DFT results

Formula; Space group; System; Theory; Seebeck coefficient at 900 K (doping 1e+18 per cm³) [μV/K]; Seebeck coefficient at 900 K (doping 1e+19 per cm³) [μV/K]; Seebeck coefficient at 900 K (doping 1e+20 per cm³) [μV/K]; Seebeck coefficient at 900 K (doping 1e+21 per cm³) [μV/K]
YAgSeS; P21; holes; r2SCAN + spin-orbit coupling; 588; 392; 210; 116